Calculated properties

Crystal  Space group  System  Method  RPA-corrected E_f(V_Pt) [eV]
Li2AcPt3  P6/mmm  neutral Pt monovacancy  r2SCAN with the RPA's correction  2.43